Simulation summary

Q: What does DFT-r2SCAN give for CaHg4F12 in I4/mmm, No. 139?
A: The DOS at EF is 0.31 per eV per atom.

Task: estimate the r²SCAN+rVV10 result for C7H10N6O8 in C2/c, No. 15.
Answer: mean Bader effective charge QB of C 1.77 e, mean Bader effective charge QB of H 0.56 e, mean Bader effective charge QB of O -1.25 e and mean Bader effective charge QB of N -1.34 e

Task: estimate the DFT-r2SCAN result for AuSn2 in Pnnm.
Answer: modulus of rigidity 17.7 GPa, Young's modulus (Y) 48.9 GPa, Poisson coefficient 0.38, ρ_calc 9.50 g/cm^3, bulk modulus (K) 66.2 GPa and AU 8.3
In experiments on AuSn2 (Pbca), the Young's modulus is 103 GPa (nanoindentation) and the density is 10.168 g/cm³ (296.9 K, specific gravity of alloy at this composition).

Q: What does DFT-r2SCAN give for Sc2HfIr9 in P4/mmm, No. 123?
A: The atomic volume is 15.1 Å³/atom.

Task: estimate the AM05 result for Ta2CrZn in P4/mmm, No. 123.
Answer: theoretical electronic band gap 0.00 eV

Q: What does DFT-r2SCAN give for an isolated Mn solute atom in Hf5Te4 in I4/m, No. 87 (remark: it replaces Hf)?
A: The solution energy referenced to the solute chemical potential at saturation is 0.72 eV, the ΔV on adding the solute is -5.3 Å³ per solute atom and the solute magnetic moment is 3.7 μB.

Q: What does r²SCAN+rVV10 give for cubic YZn(111)/cubic YPd3(111)?
A: The interfacial work of separation is 2.79 J m-2, the shortest film–substrate distance is 2.54 Å and the work function difference (YZn minus YPd3) is -0.328 eV.

Q: What does DFT-r2SCAN give for Ti4Co2AgIn4 in P2/m, No. 10?
A: The stiffness coefficient c46 is 0.0 GPa.

Q: What does DFT-r2SCAN give for Ca3PdIn3Si2 in P-62m?
A: The average volume of calcium atoms by Bader partitioning is 14.1 Å³, the average volume of palladium atoms by Bader partitioning is 25.4 Å³, the average volume of indium atoms by Bader partitioning is 24.7 Å³ and the average volume of silicon atoms by Bader partitioning is 30.7 Å³.

Task: estimate the r²SCAN+rVV10 result for orthorhombic BaPd(010)/cubic ZrN(100).
Answer: interfacial work of separation 0.680 J m-2, shortest film–substrate distance 3.00 Å and work function difference (BaPd minus ZrN) 0.0791 eV

Task: estimate the r²SCAN+D3(BJ)-ATM result for MoAl in Fd-3m, No. 227.
Answer: D(E) averaged from about 0.2 eV below to about 0.2 eV above EF 0.245 states/eV per atom

Task: estimate the the RPA on formation and cohesion (on r²SCAN's orbitals) result for chalcopyrite MgGeP2.
Answer: RPA energy of formation ΔEf -0.42 eV atom⁻¹ and atomisation energy per atom within the random phase approximation (RPA) 3.40 eV atom⁻¹

Task: estimate the r²SCAN + spin-orbit coupling result for conduction electrons in La11Y5O24 in C2, No. 5.
Answer: Seebeck coefficient (1e+18 cm⁻³ doping, 600 K) -531 μV/K, Seebeck coefficient (1e+19 cm⁻³ doping, 600 K) -334 μV/K, Seebeck coefficient (1e+20 cm⁻³ doping, 600 K) -153 μV/K and Seebeck coefficient (1e+21 cm⁻³ doping, 600 K) -31 μV/K

Task: estimate the DFT-r2SCAN result for LaCuIn2 in I4/mmm.
Answer: hyperbolic window width 0.00 eV and mean ε2 over 800–2500 nm (interband only, no Drude term) 48

Task: estimate the DFT-r2SCAN result for Pr3Co4Sn13 in Pm-3n.
Answer: nearest-neighbour Co–Sn distance 2.61 Å, smallest tin–tin separation d_min 3.03 Å and nearest-neighbour Pr–Sn distance 3.32 Å

Task: estimate the r²SCAN+rVV10 result for PtSeO3 in P21/m.
Answer: Vzz at the Se nucleus -36.3 ×10²¹ V/m² and η of the EFG at Se 0.09